antifluorite Mg2Ge (space group Fm-3m) | r²SCANh | conventional cell volume (12 atoms) 256.0 Å³
InCd2NaS4 (space group Amm2) | SevenNet-l3i5 (machine-learned potential) | unit cell volume (16 atoms) 434.5 Å³
HfPd (space group P4/nmm) | HSE06 | volume of the unit cell 73.34 Å³ | number of formula units Z 2
BiCuS2 (space group I-42d) | r2SCAN | cell volume (Z = 4) 387.1 Å³ | volume per atom 24.19 Å³
Sn3GeO8 (space group Immm) | PBEsol | conventional cell volume (24 atoms) 276.3 Å³ | volume per atom 11.51 Å³
CoFeTi2Si (space group Cm) | r2SCAN | unit cell volume (50 atoms) 650.0 Å³
AlPt7 (space group Fm-3m) | r²SCAN+SOC | volume of the unit cell 481.3 Å³ | number of formula units Z 4
SnZnRh2 (space group Fm-3m) | r2SCAN | unit cell volume (Z = 4) 239.0 Å³ | volume per atom 14.94 Å³